Computed values

[isotropic Eliashberg theory in r2SCAN] Th2RhAu (P21/m): superconducting temperature by isotropic Eliashberg theory in r2SCAN = 0.8 K
[isotropic Eliashberg theory in r2SCAN] ScAu2 (I4/mmm): superconducting temperature by isotropic Eliashberg theory in r2SCAN = 0.0 K
[isotropic Eliashberg theory in r2SCAN] ScBe2P2 (P-3m1): superconducting temperature by isotropic Eliashberg theory in r2SCAN = 0.0 K